Simulation summary

r²SCAN run on ZrTaGa (Ima2) finished: absorptive part of the interband relative permittivity at 0.5 eV = 49, absorptive part of the interband relative permittivity at 0.75 eV = 41, absorptive part of the interband relative permittivity at 1 eV = 37, absorptive part of the interband relative permittivity at 1.25 eV = 29, absorptive part of the interband relative permittivity at 1.5 eV = 23, absorptive part of the interband relative permittivity at 2 eV = 20
r2SCAN + spin-orbit coupling run on triclinic GaInSe2Te2Zn (P1), free carriers (electrons) finished: absolute Seebeck coefficient S(T = 600 K) at doping level N = 1e+18 cm⁻³ = -379 μV/K, absolute Seebeck coefficient S(T = 600 K) at doping level N = 1e+19 cm⁻³ = -204 μV/K, absolute Seebeck coefficient S(T = 600 K) at doping level N = 1e+20 cm⁻³ = -113 μV/K